DFT results

Task: estimate the r2SCAN+rVV10 result for a Ti2AlC(0001)/Ta3N5(001) junction.
Answer: shortest interatomic distance across the interface 2.07 Å and dipole potential step across the interface 1.56 eV

Q: What does DFT-r2SCAN give for Cu2ZnTeO6 (space group C2/c)?
A: The hole effective mass at 5° from the a* axis is 3.2 mₑ, the valence-band hole effective mass at an angle of 5° to c is 6.0 mₑ and the hole effective mass along b is 13 mₑ.

Task: estimate the r2SCAN+rVV10 with HSE06 band edges result for Ti_i in h-boron nitride.
Answer: number of unpaired spins in charge state +2 2, number of unpaired spins in charge state +1 3, number of unpaired spins in charge state 0 2 and number of unpaired spins in charge state -1 1

Q: What does DFT-r2SCAN give for Na2BaPa2O7 (space group I4/mmm)?
A: The non-SOC r2SCAN band gap is 3.58 eV.

Q: What does DFT-r2SCAN give for YNiSn3 (space group I4mm)?
A: The Sn 5p PDOS per atom integrated over occupied states is 2.7 and the DOS-weighted average of E − E_F over occupied Sn 5p states is -3.59 eV.

Task: estimate the PET-OMat-S (machine-learned potential) result for Ba2CoIr3As4 (space group C222).
Answer: bulk elastic modulus 75 GPa

Q: What does Boltzmann equation in PET-MAD, on a structure that the potential relaxed and DFT didn't give for CdZnNI (space group Pbca) (temperature: 300)?
A: The mean lattice thermal conductivity κ_L at 300 K (BTE, machine learning potential) is 1.17 W m⁻¹ K⁻¹, the κ_ph at 300 K along the most thermally conductive direction, from the BTE using a machine learning potential (MLP) is 2.05 W m⁻¹ K⁻¹, the lattice contribution to the thermal conductivity at 300 K, minimized over direction (Boltzmann equation, ML interatomic potential) is 0.71 W m⁻¹ K⁻¹, the κ_ph anisotropy ratio (max/min, 300 K, MLFF + BTE) is 2.89, the orientation-averaged phonon thermal conductivity at 300 K excluding phonon-isotope scattering (BTE with MLIP force constants) is 1.24 W m⁻¹ K⁻¹ and the mean ratio of phonon linewidth to phonon frequency at 300 K from the Boltzmann equation with MLIP force constants is 4.95 %.

Task: estimate the r2SCAN shifted to the HSE06 gap result for NaAuO (space group I4/mmm).
Answer: RI (long-wavelength limit) 2.21, high-frequency dielectric constant ε_∞ 4.89, refractive index n (λ = 589 nm) 2.36, birefringence Δn at long wavelengths 0.181, refractive-index anisotropy at 589 nm 0.248 and direct absorption onset at α = 1 μm⁻¹ 2.72 eV

Q: What does r2SCAN with HSE06 band edges give for S on Zn's site in ZnSc2S4 (space group Fd-3m) (in the growth that favours it most) (remark: further charges may be stable)?
A: The energy of formation for net charge +2 with the electron chemical potential at the VBM is 1.25 eV, the energy of formation for net charge +1 with the electron chemical potential at the VBM is 1.43 eV and the energy of formation for net charge 0 with the electron chemical potential at the VBM is 1.85 eV.

Task: estimate the DFT-r2SCAN result for LiAgPuF6 (space group P-31c).
Answer: V/N 14.8 Å³ per atom

Task: estimate the DFT-r2SCAN result for Mg5Ga4Bi (space group P4/mmm).
Answer: imaginary part of the interband dielectric function at 3 eV 14 and imaginary part of the interband dielectric function at 5 eV 2.7

Q: What does DFT-PBEsol give for SrEuAg2Cu2Ge4 (space group C222)?
A: The V/N is 19.0 Å³ per atom.